Computed values

| Crystal | Space group | Method | Remark | net magnetic moment per f.u. [μB] |
|---|---|---|---|---|
| tetragonal K$_{2}$FeV$_{2}$O$_{7}$ | P-42$_{1}$m, no. 113 | PBE+U | other calculations of this phase find no net moment | 4.00 |
| MnPd10 | C2/m | DFT (r2SCAN) | - | 7.75 |